compound  symmetry  method  result
intermetallic LaZn  R-3m, #166  DFT-PBEsol  unit cell volume (hexagonal axes) 150.5 Å³; number of atoms in the cell 6; volume per atom 25.09 Å³
calcium tin sulfide Ca3SnS  Pm-3m, #221  PET-OMAD-S (machine-learned potential)  unit cell volume (Z = 1) 144.3 Å³
intermetallic SrNb2Ir2  I4/mmm, #139  DFT-PBEsol  unit cell volume 208.1 Å³; number of formula units Z 2
lead gold oxide PbAu2O2  C2/c, #15  r2SCAN+rVV10  unit cell volume (20 atoms) 350.2 Å³; volume per atom 17.51 Å³
stannite copper cadmium tin sulphide  -  DFT-HSE06  unit cell volume 344.4 Å³; number of atoms in the cell 16
Ce3Ga3Ge2O10S3  P-62c, #190  HSE06+D3  unit cell volume 638.4 Å³; number of atoms in the cell 42; volume per atom 15.20 Å³
V2O5  P21/c  DFT-PBEsol  unit cell volume (Z = 2) 194.8 Å³
KSiBO4  Pna21, #33  DFT-r2SCAN  unit cell volume 335.4 Å³; number of formula units Z 4; volume per atom 11.98 Å³
niobium vanadium cobalt silicide NbVCo2Si2  Pm, #6  DFT-r2SCAN  unit cell volume 331.9 Å³; number of atoms in the cell 24
calcium terbium gallium silicide Ca2Tb3GaSi2  Cmcm, #63  DFT-r2SCAN  unit cell volume 836.2 Å³; number of formula units Z 4
TiTeS2  Pmn21, #31  HSE06+D3(BJ)  unit cell volume 157.1 Å³; number of atoms in the cell 8
ErAsSe  Pnma  DFT-r2SCAN  unit cell volume 260.8 Å³; number of atoms in the cell 12
niobium selenide Nb5Se4  I4/m, #87  PET-MAD-S 1.6 (machine-learned potential)  unit cell volume 340.5 Å³; number of atoms in the cell 18
RbBrCl2  R-3m  DFT (LDA)  unit cell volume (hexagonal axes, Z = 3) 321.6 Å³
dipotassium dicarbonate  Pmc21, #26  DFT-r2SCAN  unit cell volume 254.3 Å³; number of atoms in the cell 18
TlLaGeS4  P21, #4  DFT-r2SCAN  unit cell volume 377.7 Å³; number of atoms in the cell 14